Calculated properties

r2SCAN meta-GGA gives tetragonal AgHgF4 (silver mercury fluoride) (I4/mcm, No. 140) (at T = 300 K) a phonon frequency below which 50% of the heat is carried for a grain size of 100 nm of 49 cm-1 and a phonon frequency below which 90% of the heat is carried for a grain size of 100 nm of 233 cm-1. r2SCAN meta-GGA predicts that monoclinic NaC2O2 (P2_1/c, No. 14) (at T = 300 K) has a phonon frequency below which 50% of the heat is carried for a grain size of 100 nm of 61 cm-1 and a phonon frequency below which 90% of the heat is carried for a grain size of 100 nm of 147 cm-1. r2SCAN+rVV10 gives rhombohedral CsHoS2 (cesium holmium sulfide) (R-3m, No. 166) (at T = 600 K) a phonon frequency below which 50% of the heat is carried for a grain size of 100 nm of 56 cm-1 and a phonon frequency below which 90% of the heat is carried for a grain size of 100 nm of 114 cm-1. r2SCAN+U gives orthorhombic Sr4CrTaO8 (strontium chromium tantalum oxide) (Cmmm, No. 65) (at T = 600 K) a phonon frequency below which 50% of the heat is carried for a grain size of 100 nm of 103 cm-1 and a phonon frequency below which 90% of the heat is carried for a grain size of 100 nm of 430 cm-1.